Simulation summary

Formula  Space group  Method  Distance to the next valence band [eV]
cesium rubidium copper antimonide (Cs3Rb2CuSb2)  R-3m, no. 166  r2SCAN+rVV10  0.30
Mo2WTe4Se2  P3m1, no. 156  r2SCAN+rVV10  0.10
Na2KPOS3  Cm, no. 8  r²SCAN  0.41
orthorhombic ZnAs  -  r²SCAN  0.00